First-principles data

Compound, Space group, Method, Result
YPt5, "P6/mmm, No. 191", r²SCAN, conventional cell volume 108.2 Å³; number of formula units Z 1
CsRbLi4BiSb, "Pmm2, No. 25", r²SCAN, unit cell volume (Z = 1) 254.5 Å³; volume per atom 31.81 Å³
Cd6S2Se3Te, "Pm, No. 6", GGA-PBEsol, unit cell volume 335.4 Å³; number of formula units Z 1
ScGaN2, "R-3m, No. 166", MACE-MPA-0 (machine-learned potential), unit-cell volume (hexagonal axes) 126.5 Å³; number of formula units Z 3
Pd2Au, "Immm, No. 71", EAM (force field), cell volume 92.75 Å³; number of formula units Z 2
Au8S, "F-43m, No. 216", PET-OMAD-S (machine-learned potential), unit cell volume 681.6 Å³; number of formula units Z 4
spinel magnesium orthogermanate, -, r²SCAN-L, unit cell volume 561.5 Å³; number of atoms in the cell 56
SrH4O2BrCl, "Cm, No. 8", DFT-LDA, conventional cell volume (18 atoms) 288.9 Å³; volume per atom 16.05 Å³
CsInIBr, "Pm, No. 6", r²SCAN+rVV10, cell volume 172.1 Å³; number of formula units Z 1
CoRh3Sb8, "P1, No. 1", PET-OMat-S (machine-learned potential), cell volume (Z = 1) 264.3 Å³
ordered Hf0.5Zr0.25Ti0.25O2, "Pm, No. 6", GGA-PBEsol, unit cell volume (12 atoms) 132.4 Å³
zinc-blende InP, F-43m, PBE+D3(BJ), unit-cell volume 206.7 Å³; number of atoms in the cell 8
Ag2TeF6, "P-31m, No. 162", HSE, volume of the unit cell (9 atoms) 152.5 Å³
Au5GaSb, P4/mmm, vdW-DF2, conventional cell volume (7 atoms) 157.5 Å³; volume per atom 22.50 Å³
Cs2MgCl4, "I4/mmm, No. 139", revPBE0, cell volume V (Z = 2) 470.6 Å³
CsAuMgTe2, "Cmme, No. 67", HSE, conventional cell volume 739.5 Å³; number of formula units Z 4; volume per atom 36.98 Å³
Zn7TlInGe7As16, "P1, No. 1", HSE, unit cell volume (Z = 1) 753.3 Å³
BaNI, "C2/m, No. 12", r²SCAN+rVV10, volume of the conventional unit cell 391.6 Å³; number of atoms in the cell 12; volume per atom 32.63 Å³
AgAlSiTe4, "I-4, No. 82", r²SCAN, cell volume V (Z = 2) 435.4 Å³
IrCo2PdSi4, "Pm, No. 6", GGA-PBEsol, volume of the conventional unit cell 102.9 Å³; number of atoms in the cell 8
Nb3Sn (niobium stannide), "Pm-3m, No. 221", GGA-PBE, unit cell volume (Z = 1) 75.21 Å³
ThCr2Si2-type LaPd2As2, -, r²SCAN, volume of the unit cell 195.8 Å³; number of formula units Z 2
Sc3PtAu2, "P4/mmm, No. 123", HSE, unit cell volume (Z = 1) 113.6 Å³
Ta4NbC5, "C2/m, No. 12", GGA-PBEsol, unit-cell volume 219.5 Å³; number of formula units Z 2
Al5C3As, P63mc, GGA-PBEsol, unit cell volume (18 atoms) 243.1 Å³
Hg7Se3Te4, "R3m, No. 160", HISS, volume of the conventional unit cell (hexagonal axes) 1347 Å³; number of atoms in the cell 42
Ge3NO4F3, "R3, No. 146", optPBE-vdW, "cell volume (hexagonal axes, Z = 3) 568.3 Å³; volume per atom 17.22 Å³"
RhMn, "Pm-3m, No. 221", MS2, unit cell volume (2 atoms) 27.38 Å³
Ru4Al3Ge, Pmmm, SCAN+rVV10, unit cell volume (8 atoms) 104.2 Å³
SrPt3Tl2, "P6/mmm, No. 191", r²SCAN, conventional cell volume 130.3 Å³; number of formula units Z 1
In5P4Sb, "I-4m2, No. 119", GGA-PBEsol, unit cell volume 541.7 Å³; number of formula units Z 2
SrCa2WN4, Pmn21, r²SCAN, unit-cell volume (Z = 2) 282.3 Å³